Simulation summary

With r2SCAN, we obtain for Ir6TaZr in Fm-3m, cubic a magnetic moment of 0.00 μB per formula unit.
Calculations on beta-FeB in Pnma, orthorhombic with r²SCAN0 yield a magnetic moment per formula unit of 2.99 μB.
Calculations on Hg2AlF5·2H2O in I4cm, tetragonal with r²SCAN+rVV10 yield a net magnetic moment per formula unit of 0.00 μB.
With r²SCAN+rVV10, we obtain for ReBr2Cl2 in C2/m, monoclinic a total magnetic moment per formula unit of 0.00 μB.
Calculations on Cd2HgS3 in P3m1, trigonal with r²SCAN+rVV10 yield a net moment per formula unit of 0.00 μB.
With r2SCAN, we obtain for CoBa2SbO6 in P4mm, tetragonal a magnetic moment of 0.00 μB/formula unit.
With r2SCAN, we obtain for RuCdLi2F8 in Cmmm, orthorhombic a magnetic moment of 0.00 μB/formula unit.
Calculations on Fe6GaGe in P4/mmm with WC yield a total spin moment of 13.42 μB/formula unit.
Calculations on NpO2F2 in R-3m, rhombohedral with LDA+U (remark: other calculations of this phase find no net moment) yield a magnetic moment per formula unit of 1.0 μB.
Calculations on TcRb2I5Br in I4mm, tetragonal with r²SCAN+rVV10 yield a magnetic moment per formula unit of 0.00 μB.
Calculations on SnLa2CaO6 in P2_1/c, monoclinic with r2SCAN yield a magnetic moment of 0.00 μB/formula unit.
With r²SCAN+rVV10, we obtain for W4Te2Se3S3 in R3m, rhombohedral a total spin moment of 0.00 μB/formula unit.